{"formula": "monoclinic MgVSi2O6", "sg": "No. 15", "xc": "r2SCAN+U", "magnetic moment [μB/formula unit]": 0.00}
{"formula": "cubic LaCrO3", "xc": "AM05", "remark": "not the ground state", "net moment per formula unit [μB]": 2.99}
{"formula": "geikielite (MgTiO3)", "sg": "No. 148", "xc": "r2SCANh", "net magnetisation [μB per formula unit]": 0.00}
{"formula": "tetragonal neptunium nickel silicide (NpNi2Si2)", "sg": "No. 139", "xc": "HLE17", "magnetic moment [μB/formula unit]": 0.03}